Simulation summary

[r²SCAN+rVV10] a-(ZrO2)0.947(La2O3)0.053 (remark: a learned potential made the glass; this method failed its lab check; its conductivities tend to be low): k_AF (T = 600 K) = 1.17 W/mK
[r²SCAN+rVV10] amorphous Ti84Te16 oxide (remark: a learned potential made the glass; this method failed its lab check; its conductivities tend to be low): k_AF (T = 100 K) = 0.460 W/mK, k_AF (T = 150 K) = 0.671 W/mK, k_AF (T = 200 K) = 0.826 W/mK, k_AF (T = 250 K) = 0.937 W/mK, k_AF (T = 400 K) = 1.12 W/mK, k_AF (T = 500 K) = 1.18 W/mK
[r²SCAN+rVV10] a-(SiO2)0.767(Al2O3)0.111(ZrO2)0.122 (remark: a learned potential made the glass; this method failed its lab check; its conductivities tend to be low): k_AF (T = 100 K) = 0.429 W/mK, k_AF (T = 150 K) = 0.594 W/mK, k_AF (T = 200 K) = 0.709 W/mK, k_AF (T = 250 K) = 0.792 W/mK, k_AF (T = 400 K) = 0.941 W/mK, k_AF (T = 500 K) = 0.995 W/mK
[r²SCAN+rVV10] amorphous Sn37In27Si22Ga14 oxide (remark: a learned potential made the glass; this method failed its lab check; its conductivities tend to be low): k_AF (T = 600 K) = 0.784 W/mK
[r²SCAN+rVV10] a-(La2O3)0.333(ZrO2)0.533(HfO2)0.133 (remark: a learned potential made the glass; this method failed its lab check; its conductivities tend to be low): k_AF (T = 100 K) = 0.425 W/mK, k_AF (T = 150 K) = 0.577 W/mK, k_AF (T = 200 K) = 0.683 W/mK, k_AF (T = 250 K) = 0.754 W/mK, k_AF (T = 400 K) = 0.859 W/mK, k_AF (T = 500 K) = 0.890 W/mK
[r²SCAN+rVV10] a-(SiO2)0.734(Al2O3)0.107(P2O5)0.077(MgO)0.083 (remark: a learned potential made the glass; this method failed its lab check; its conductivities tend to be low): k_AF (T = 600 K) = 1.08 W/mK
[r²SCAN+rVV10] a-(SnO2)0.823(WO3)0.135(Ga2O3)0.042 (remark: a learned potential made the glass; this method failed its lab check; its conductivities tend to be low): k_AF (T = 100 K) = 0.399 W/mK, k_AF (T = 150 K) = 0.526 W/mK, k_AF (T = 200 K) = 0.614 W/mK, k_AF (T = 250 K) = 0.676 W/mK, k_AF (T = 400 K) = 0.775 W/mK, k_AF (T = 500 K) = 0.806 W/mK
[r²SCAN+rVV10] a-Si0.75Ca0.25O1.317N0.289 (remark: a learned potential made the glass; this method failed its lab check; its conductivities tend to be low): k_AF (T = 100 K) = 0.436 W/mK, k_AF (T = 150 K) = 0.609 W/mK, k_AF (T = 200 K) = 0.729 W/mK, k_AF (T = 250 K) = 0.815 W/mK, k_AF (T = 400 K) = 0.967 W/mK, k_AF (T = 500 K) = 1.02 W/mK
[r²SCAN+rVV10] amorphous Si61Mg28Al11 oxide (remark: a learned potential made the glass; this method failed its lab check; its conductivities tend to be low): k_AF (T = 600 K) = 1.19 W/mK
[r²SCAN+rVV10] a-(TiO2)0.936(Bi2O3)0.064 (remark: a learned potential made the glass; this method failed its lab check; its conductivities tend to be low): k_AF (T = 100 K) = 0.475 W/mK, k_AF (T = 150 K) = 0.709 W/mK, k_AF (T = 200 K) = 0.881 W/mK, k_AF (T = 250 K) = 1.00 W/mK, k_AF (T = 400 K) = 1.20 W/mK, k_AF (T = 500 K) = 1.26 W/mK
[r²SCAN+rVV10] a-Si67H20C13 (2.402 g/cc) (remark: a learned potential made the glass; the alloy has partly unmixed; this method failed its lab check; its conductivities tend to be low): k_AF (T = 600 K) = 0.708 W/mK
[r²SCAN+rVV10] a-(Al2O3)0.372(SiO2)0.54(P2O5)0.088 (remark: a learned potential made the glass; this method failed its lab check; its conductivities tend to be low): k_AF (T = 100 K) = 0.456 W/mK, k_AF (T = 150 K) = 0.655 W/mK, k_AF (T = 200 K) = 0.800 W/mK, k_AF (T = 250 K) = 0.905 W/mK, k_AF (T = 400 K) = 1.09 W/mK, k_AF (T = 500 K) = 1.16 W/mK